Calculated properties

barium indium niobate (Ba$_2$InNbO$_6$) (No. 225); r2SCAN; unit cell volume (Z = 4) 574.0 Å³; volume per atom 14.35 Å³
HfPtSe$_4$ (No. 164); PBE+D3(BJ); cell volume V 134.6 Å³; number of formula units Z 1
La$_2$Cu$_2$Pb (No. 127); r2SCAN; conventional cell volume 247.3 Å³; number of formula units Z 2; volume per atom 24.73 Å³
Ta$_8$Nb$_{21}$ (No. 87); r2SCAN; cell volume 1045 Å³; number of atoms in the cell 58
aluminum(III) oxide (Al$_2$O$_3$) (No. 148); PBEsol; cell volume (hexagonal axes, Z = 6) 269.9 Å³
In$_2$BiAs (No. 122); r2SCAN+rVV10; unit cell volume (Z = 4) 521.4 Å³
zinc-blende AlP (F-43m); PBEsol+D3(BJ); volume of the unit cell (8 atoms) 159.9 Å³
FeCrI$_2$F$_2$ (No. 98); r2SCAN+U; conventional cell volume (24 atoms) 534.7 Å³